First-principles data

Formula; Space group; System; Method; Result
SrCaAuBi; F-43m; -; PET-OMAD-S (machine-learned potential); "lowest Γ-point phonon frequency excluding acoustic modes (imaginary reported as negative) 39.11 cm-1; coefficient of linear expansion at room temperature averaged over the three principal axes 25.93 ×10⁻⁶ K⁻¹; heat-capacity-weighted average of the mode Grüneisen parameters at room temperature 2.295; molar heat capacity at constant pressure and 300 K 103.16 J/(mol K); S_298.15 206.32 J/(mol K)"
La2PdCuGe4; Amm2; -; r²SCAN; "formation energy relative to the convex hull 0.0 meV atom⁻¹; E_coh 4.71 eV per atom; DOS at the Fermi level 0.34 per eV per atom; Sommerfeld parameter γ from the bare DOS at EF 6.32 mJ/(mol K²); calculated density 7.42 g cm⁻³"
Fe4Zn3; -; slab cut parallel to the (001) plane, ~10 Å thick ({100} of the parent cubic lattice), outermost Zn replaced by Hg; PBEsol+DMFT; electronic heat capacity coefficient 101.50 mJ/(mol K²)
C15 LaCo2; -; -; PBEsol+DMFT; electronic heat capacity coefficient 19.236 mJ/(mol K²)
VNO; P21/c; -; PET-OMAD-S (machine-learned potential); "lowest Γ-point phonon frequency excluding acoustic modes (imaginary reported as negative) 181.3 cm-1; coefficient of linear expansion at room temperature averaged over the three principal axes 6.251 ×10⁻⁶ K⁻¹; heat-capacity-weighted average of the mode Grüneisen parameters at room temperature 1.425; molar heat capacity at constant pressure and 300 K 52.14 J/(mol K); S_298.15 38.37 J/(mol K)"
BaMo3(BO3)4; C2; -; r2SCAN+U; "vibrational entropy at 50 K 20 J/(mol K); vibrational entropy at 100 K 78 J/(mol K); vibrational entropy at 200 K 208 J/(mol K); vibrational entropy at 298 K 322 J/(mol K); vibrational entropy at 600 K 584 J/(mol K); vibrational entropy at 1000 K 812 J/(mol K)"
AgNiSe2; R-3m; -; r²SCAN; "formation energy relative to the convex hull 49 meV atom⁻¹; E_coh 3.37 eV per atom; DOS at the Fermi level 0.29 per eV per atom; Sommerfeld parameter γ from the bare DOS at EF 2.76 mJ/(mol K²); calculated density 7.37 g cm⁻³"
Y13Co2; P-1; -; r2SCAN+DMFT at 600 K with a fixed double counting; "spectral weight on magnetic ions normalised to the total at the poorer edge of the DMFT energy gap, assigned 0 if there is no gap or a broad band sets it 0.00 %; electronic heat capacity coefficient by DMFT 56.2 mJ/(mol K²)"